DFT results

compound; symmetry; case; theory; remark; result; measured
BaCaV2O7; Pnma; -; r2SCAN; -; "F_vib(50 K) 68 meV/atom; F_vib(100 K) 66 meV/atom; F_vib(200 K) 54 meV/atom; F_vib(298 K) 34 meV/atom; F_vib(600 K) -62 meV/atom; F_vib(1000 K) -244 meV/atom"; -
wüstite (FeO); -; -; PBE+D3; -; heat of formation -0.89 eV/atom; formation enthalpy = -272 kJ/mol
Mg9La16Y2; C2/m; close dopant pair; BEEF-vdW; -; average DOS within approximately ±0.4 eV of the Fermi level 1.323 states/eV per atom; -
Ga3Al2P3S3; Pmm2; aluminum-on-gallium antisite, lattice site 2h, frac. coords 0.5 0.17 0.49, in the growth limit where the defect forms most readily; r2SCAN with HSE06 band edges; Its formation energy is below zero at every Fermi level, so either the crystal takes up this defect in bulk, or a competing phase that would limit it isn't listed; charge-state 0 formation energy (E_F at the VB maximum) -0.14 eV; -
CoSi(011) slab; Pnma; -; r2SCAN; -; γ_surf 2.11 J/m2; -
Sc5Zn2Te; I4/mcm; -; r2SCAN; -; "saturation magnetization 0.10 T; spin polarization at the Fermi level 42 %"; -
a-Si0.76Ca0.24O0.67N0.726; -; -; r2SCAN+rVV10; a learned potential made the glass; "vibrational specific heat (harmonic, T = 100 K) 0.231 J/(g K); vibrational specific heat (harmonic, T = 150 K) 0.381 J/(g K); vibrational specific heat (harmonic, T = 200 K) 0.509 J/(g K); vibrational specific heat (harmonic, T = 250 K) 0.617 J/(g K); vibrational specific heat (harmonic, T = 300 K) 0.706 J/(g K); vibrational specific heat (harmonic, T = 400 K) 0.837 J/(g K)"; -
BaSn3O4; P-62c; -; r2SCAN+rVV10; -; computed band-gap energy 2.11 eV; -
Rb3PdH5; P4/mbm; palladium self-interstitial, chemical potential limit: equilibrium with host decomposition phases; r2SCAN with HSE06 band edges; further charges may be stable; "charge-state +3 formation energy (E_F at the VB maximum) 0.65 eV; charge-state +2 formation energy (E_F at the VB maximum) -0.27 eV; charge-state +1 formation energy (E_F at the VB maximum) 0.18 eV; charge-state 0 formation energy (E_F at the VB maximum) 1.07 eV"; -
LaPdAgZn; R3m; -; r2SCAN; metallic, and in good metals electrons carry most of the heat; "B/G 2.93; longitudinal acoustic velocity 3.73 km s⁻¹; sound velocity v_T (shear mode) 1.81 km s⁻¹; Debye velocity 2.03 km s⁻¹; Debye temperature θ_D 217 K; minimum lattice thermal conductivity 0.53 W/(m·K)"; -
NbCo4Al; F-43m; +1.5% uniaxial deformation along [001]; MACE-MPA-0 (machine-learned potential); -; "strain energy 1.292 meV/atom; axial stress under uniaxial loading (tensile positive) 2.240 GPa"; -
SrAmVO4; I4mm; -; r2SCAN+U; -; N(E_F) 0.59 per eV per atom; -
Mo2OF8; C2/m; -; r2SCAN+U+rVV10; has imaginary modes; "wavenumber of the most imaginary phonon mode -181 cm-1; ω_max 760 cm-1; highest long-wavelength LO phonon frequency ω_LO 756 cm-1"; -
VNiGe; Pnma; -; r2SCAN; -; heat of formation -0.40 eV/atom; -
AuIn2 on AlN(10-10); -; -; r2SCAN; -; interfacial energy σ 2.04 J/m2; -
C2H10BN; P21/c; at 3 GPa; LDA; doubtful; hole conductivity effective mass (directional harmonic mean) 2.720 m₀; -
SrGa3Sn; Imm2; -; r2SCAN; metallic, and in good metals electrons carry most of the heat; "B/G 3.03; longitudinal acoustic velocity 3.58 km s⁻¹; sound velocity v_T (shear mode) 1.71 km s⁻¹; Debye velocity 1.93 km s⁻¹; Debye temperature θ_D 199 K; minimum lattice thermal conductivity 0.47 W/(m·K)"; -
NdZnSbO; P4/nmm; -; HSE06; -; "600 K conductivity-to-relaxation-time ratio (undoped) 0.0040 ×10¹⁸ per Ω m s; 900 K conductivity-to-relaxation-time ratio (undoped) 0.099 ×10¹⁸ per Ω m s"; -
BaPd5(10-10) slab; P6/mmm; -; r2SCAN; -; "r²SCAN adsorption energy of H -0.60 eV; r²SCAN adsorption energy of O 0.04 eV; hydrogen adsorption energy minus oxygen adsorption energy with the r2SCAN meta-GGA functional -0.63 eV"; -
MgNi5As3; Cmcm; -; r2SCAN; -; "ħω_p 2.46 eV; Fermi-surface rms average of v_F 2.76 ×10⁵ m/s; interconnect figure of merit ρλ 24.6 ×10⁻¹⁶ Ω m²; smallest principal plasma frequency 2.23 eV; largest principal plasma frequency 2.78 eV; product of resistivity and electron mean free path along the most favourable axis 19.9 ×10⁻¹⁶ Ω m²"; -
Ti3AsTe3; P63/m; -; r2SCAN+rVV10; -; N(E_F) 0.41 per eV per atom; -
ScPSe3S; P-1; zirconium-for-scandium substitution, at the defect's most favorable μ limit; r2SCAN+rVV10 with HSE06 band edges; further charges may be stable; "charge-state +1 formation energy (E_F at the VB maximum) -0.46 eV; charge-state 0 formation energy (E_F at the VB maximum) 0.96 eV; charge-state -1 formation energy (E_F at the VB maximum) 3.47 eV"; -
Ba2Pt5Cu5; Pmmm; -; r2SCAN; -; "absorption cross section per particle volume (C_abs/V) for a small sphere immersed in water, 400 to 700 nm 15 μm²/μm³; absorption cross section per particle volume (C_abs/V) for a small sphere immersed in water, 700 to 1350 nm 3.5 μm²/μm³"; -
SrZn(OH)4·H2O; P-1; holes; r2SCAN + SOC; The holes are so heavy that they may hop rather than move in bands, which the calculation assumes; "thermopower at 900 K for a doping level of 1e+18 cm⁻³ 860 uV/K; thermopower at 900 K for a doping level of 1e+19 cm⁻³ 661 uV/K; thermopower at 900 K for a doping level of 1e+20 cm⁻³ 463 uV/K; thermopower at 900 K for a doping level of 1e+21 cm⁻³ 264 uV/K"; -
Ga2AlSb3; I-4m2; neutral Sb vacancy, site 2c at 0 0.5 0.25, Sb-rich; r2SCAN+rVV10; ends as Ga on Sb's site beside a vacancy of Ga; formation energy of the unrelaxed defect 3.98 eV; -
Ho2CuB4O10; P21/c; -; r2SCAN; -; "m_e* (20° from [101]) 12 m₀; b-axis electron effective mass 23 m₀; m_e* (18° from [10−1]) 26 m₀"; -
Zr6CoGa2; P-62m; -; r2SCAN; -; mean combined spin moment of each Co atom and the polarization it induces 0.07 Bohr magnetons; -
AuRhIn2; P4/mmm; -; PBEsol; -; lowest ω_opt(Γ) (< 0 if imaginary) 17.45 cm-1; -
CrNiPdPt; I-4m2; -; r2SCAN; -; "mean Bader charge on chromium atoms 1.06 e; mean Bader charge on nickel atoms 0.16 e; mean Bader charge on palladium atoms -0.38 e; mean Bader charge on platinum atoms -0.84 e"; -
CrIr8; I4/mmm; -; r2SCAN; -; "electric field gradient V_zz at Cr -0.04 ×10²¹ V/m²; EFG asymmetry parameter η at the Cr site 0.00; maximum chromium nuclear quadrupole resonance (NQR) frequency 0.081 MHz"; -
AmZrO3; Pnma; -; r2SCAN shifted to the HSE06 gap; -; "refractive index along the a axis at 589 nm 3.22; index of refraction along b at a wavelength of 589 nm 3.15; refractive index at 589 nm for light polarized along c 3.12"; -
LaMgAuTe3; P21/m; -; r2SCAN+rVV10; -; V/N 28.5 Å³ per atom; -